DFT results

band alignment in G0W0 (on r2SCAN's bands) predicts that a (110)-oriented tetragonal KGaTe2 surface (I-42d, tetragonal) (remark: about 0.5 eV more on a face of like energy) has a surface IP (G0W0) of 5.56 eV and a G0W0 electron affinity of the most stable surface of 3.04 eV.